Computed values

## tetragonal manganese iron gallium sulfide MnFeGaS₄ (space group I4̄)
r2SCAN results
magnetic moment: 0.00 μB per formula unit

## cubic magnesium zinc oxide MgZnO₂ (space group F4̄3m)
r2SCAN+rVV10 results
magnetic moment: 0.00 μB per formula unit

## Ni3Pd4 (space group C2/m)
r2SCAN results
magnetic moment: 3.92 μB per formula unit

## trigonal yttrium indium nitride YInN₂ (space group P3m1)
r2SCAN results
magnetic moment: 0.03 μB per formula unit

## Ca3Y2Te6 (space group C2/m)
r2SCAN+rVV10 results
magnetic moment: 0.00 μB per formula unit

## rhombohedral barium zirconium arsenide BaZrAs₂ (space group R3̄m)
r2SCAN results
magnetic moment: 0.00 μB per formula unit

## orthorhombic copper chromium tin telluride CuCrSnTe₄ (space group Imma)
r2SCAN results
magnetic moment: 0.00 μB per formula unit

## alpha-SnO
HSE06+D3 results
magnetic moment: 0.00 μB per formula unit

## orthorhombic intermetallic BaAu₂ (space group Pnma)
PBE results
magnetic moment: 0.00 μB per formula unit

## orthorhombic barium strontium ruthenium oxide BaSrRu₂O₆ (space group Amm2)
revPBE results
remark: another spin order may be lower
magnetic moment: 1.14 μB per formula unit

## orthorhombic intermetallic Y₃Co₃Ga₈ (space group Immm)
r2SCAN results
magnetic moment: 0.00 μB per formula unit

## trigonal barium zinc oxide BaZnO₂ (space group P3₁21)
r2SCAN+rVV10 results
magnetic moment: 0.00 μB per formula unit

## tetragonal SnLaSbP (space group P4/nmm)
PBE results
magnetic moment: 0.00 μB per formula unit

## orthorhombic intermetallic WCoNi₂ (space group Pmmm)
PBEsol results
remark: not the ground state
magnetic moment: 0.00 μB per formula unit

## triclinic gallium molybdenum oxide GaMo₃O₆ (space group P1̄)
r2SCAN results
magnetic moment: 0.1 μB per formula unit

## InVTe4 (space group P2/m)
r2SCAN results
remark: another spin order may be lower
magnetic moment: 1.37 μB per formula unit

## tetragonal intermetallic CoPt₄ (space group I4/m)
TM results
magnetic moment: 3.10 μB per formula unit

## tetragonal cadmium cobalt oxide CdCoO₂ (space group P4/nmm)
LDA results
remark: not the ground state
magnetic moment: 3.00 μB per formula unit

## orthorhombic intermetallic NbFeNi (space group Imma)
r2SCAN results
magnetic moment: 0.00 μB per formula unit

## orthorhombic barium nickel phosphide BaNi₂P₄ (space group Immm)
r2SCAN results
magnetic moment: 0.00 μB per formula unit

## BaBi2O6 (space group P-31m)
HSE06 results
magnetic moment: 0.00 μB per formula unit

## tetragonal RuMgLa₂Sr₂O₈ (space group P4/mmm)
r2SCAN results
magnetic moment: 0.16 μB per formula unit

## W2Fe3Ni (space group P63/mmc)
PBE results
magnetic moment: 0.00 μB per formula unit

## TbCo2B2 (space group I4/mmm)
PBEsol+SOC results
remark: not the ground state
magnetic moment: 5.94 μB per formula unit